ScIr2In [P4/mmm] was studied in LDA, where its volume of the conventional unit cell equals 63.73 Å³, its number of formula units Z equals 1 and its volume per atom equals 15.93 Å³.